Calculated properties

Boltzmann equation in r2SCAN run on BiMnS2Cl (Pnma) (remark: without scattering by spins) finished: maximum-to-minimum directional phonon thermal conductivity ratio at 300 K from the r²SCAN functional = 2.21, r2SCAN phonon thermal conductivity κph in the direction of poorest heat conduction at 300 K = 0.92 W m⁻¹ K⁻¹, r2SCAN BTE lattice thermal conductivity at 300 K, averaged over x, y and z = 1.39 W m⁻¹ K⁻¹